[MACE-MPA-0 (machine-learned potential)] Co-Pd-Ag-In compound CoPdAgIn in Pmmm: volume of the unit cell = 65.00 Å³, number of formula units Z = 1, volume per atom = 16.25 Å³
[r²SCAN+rVV10] C4H14N16O2 in P-1: volume of the unit cell (36 atoms) = 307.8 Å³
[HSE06] Pb2Cd6Se4Te3S in Fmm2: volume of the unit cell (64 atoms) = 2131 Å³
[MACE-MPA-0 (machine-learned potential)] Ti4AuC2S in P-6m2: volume of the unit cell (Z = 1) = 106.5 Å³
[r2SCAN] β-Sn3N4 in P63/m: volume of the unit cell = 233.6 Å³, number of atoms in the cell = 14
[r2SCAN] Cs4(CN)I3 in Cm: volume of the unit cell (Z = 2) = 744.5 Å³
[r2SCAN] BeCrN2 (beryllium chromium nitride) in R3m: volume of the unit cell (hexagonal axes) = 90.84 Å³, number of atoms in the cell = 12
[r²SCAN+rVV10] delafossite CuAlO2 in R-3m: volume of the unit cell (hexagonal axes) = 117.8 Å³, number of formula units Z = 3, volume per atom = 9.820 Å³
[PET-OMAD-S (machine-learned potential)] AuCu2AsSe4 in P-42m: volume of the unit cell (8 atoms) = 156.3 Å³
[r²SCAN+D3(BJ)] NaCNS in Pnma: volume of the unit cell (Z = 4) = 290.3 Å³
[LDA] LiAuSb (lithium gold antimonide) in P42/mmc: volume of the unit cell (6 atoms) = 126.0 Å³
[PBE] Nb-W compound NbW2 in P-3m1: volume of the unit cell (3 atoms) = 49.92 Å³, volume per atom = 16.64 Å³